Computed values

MoWO4 (space group Cm, no. 8) by rev-vdW-DF2 => cell volume (12 atoms) 135.9 Å³, volume per atom 11.33 Å³
PtCa2Ge (space group P21/m, no. 11) by r²SCAN => unit cell volume 198.3 Å³, number of formula units Z 2, volume per atom 24.79 Å³
MnMgSe2 (space group P4/mmm, no. 123) by GGA-PBEsol (remark: not the ground state) => unit-cell volume (Z = 3) 233.4 Å³, volume per atom 19.45 Å³
ScYO2 (space group R-3m, no. 166) by r²SCAN => volume of the unit cell (hexagonal axes) 200.5 Å³, number of atoms in the cell 12, volume per atom 16.71 Å³
Ga2AlMnCo4 (space group P4/mmm, no. 123) by r²SCAN => unit cell volume (8 atoms) 92.00 Å³
AlRhLi2 (space group F-43m, no. 216) by PET-OMAD-S (machine-learned potential) => conventional cell volume 208.8 Å³, number of atoms in the cell 16
HfSSe (space group P3m1, no. 156) by LDA => unit cell volume 65.71 Å³, number of formula units Z 1
Rh3Cr (space group P-6m2, no. 187) by r²SCAN => unit cell volume 54.16 Å³, number of formula units Z 1
SiGeS2Se2 (space group P1) by PET-OMat-S (machine-learned potential) => volume of the conventional unit cell 160.6 Å³, number of formula units Z 1, volume per atom 26.76 Å³
AlGa3Se4 (space group C2) by r2SCAN+D4 => conventional cell volume 379.1 Å³, number of formula units Z 2
Cs2Ge2Te5 (space group C2/c, no. 15) by r2SCAN+rVV10 => volume of the unit cell (Z = 8) 3015 Å³
Ru5Nb3B2 (space group P4/mbm, no. 127) by r²SCAN => unit cell volume (20 atoms) 265.4 Å³
MgPt2In (space group P4/mmm) by HSE => unit-cell volume 66.70 Å³, number of formula units Z 1
FeSc5HfSb2 (space group Amm2, no. 38) by GGA-PBE => unit cell volume (Z = 2) 390.6 Å³
InAlS3 (space group Cc) by PET-OMAD-S (machine-learned potential) => volume of the unit cell 475.0 Å³, number of formula units Z 4
Zn5MgTe6 (space group P3m1, no. 156) by PBEsol+U => unit-cell volume 339.9 Å³, number of formula units Z 1, volume per atom 28.33 Å³
CoNi3Te4O4 (space group I4mm) by GGA-PBEsol => conventional cell volume 419.1 Å³, number of atoms in the cell 24
Y2S3 (space group R-3, no. 148) by MACE-MPA-0 (machine-learned potential) => unit-cell volume (hexagonal axes) 804.7 Å³, number of formula units Z 6, volume per atom 26.82 Å³
InScLu2N4 (space group I-4m2, no. 119) by LAK => unit-cell volume 209.6 Å³, number of atoms in the cell 16
Be3Cu2Mg (space group P6/mmm, no. 191) by r²SCAN => unit cell volume (Z = 1) 67.92 Å³, volume per atom 11.32 Å³
Y2SbAs (space group P63/mmc, no. 194) by r2SCAN+rVV10 => conventional cell volume 217.8 Å³, number of formula units Z 2, volume per atom 27.23 Å³
Pb2Zn2AsP2Sb (space group C2, no. 5) by r²SCAN => volume of the conventional unit cell (16 atoms) 426.6 Å³, volume per atom 26.66 Å³
Ba2Cd2Au4ZnAg (space group C222) by PET-MAD-S 1.6 (machine-learned potential) => volume of the unit cell 492.7 Å³, number of formula units Z 2, volume per atom 24.63 Å³
Al3In3N2As4 (space group P3m1, no. 156) by MACE-MPA-0 (machine-learned potential) => unit cell volume 257.8 Å³, number of atoms in the cell 12, volume per atom 21.48 Å³
Cd5Zn3S4Se2Te2 (space group Cm, no. 8) by Stillinger-Weber (force field) => unit cell volume (32 atoms) 822.9 Å³
AlIn3P4 (space group Cm, no. 8) by revPBE => volume of the unit cell 410.4 Å³, number of formula units Z 2
Ga2In3N4As (space group R3m, no. 160) by WC => unit-cell volume (hexagonal axes) 489.4 Å³, number of formula units Z 3
Cs2CuScCl6 (space group P-3m1) by PET-OMat-S (machine-learned potential) => conventional cell volume (10 atoms) 295.9 Å³
Sc2O3 (space group Pbcn) by PET-MAD-S 1.6+D3(BJ) (machine-learned potential) => unit cell volume 223.4 Å³, number of atoms in the cell 20
NbAgAu4 (space group P4/mmm) by r²SCAN => cell volume V 104.8 Å³, number of formula units Z 1
GaTi3C (space group Pm-3m, no. 221) by r²SCAN => cell volume (5 atoms) 71.27 Å³
Cd2Sn4Te5S (space group Cmmm, no. 65) by HISS => unit cell volume 719.4 Å³, number of atoms in the cell 24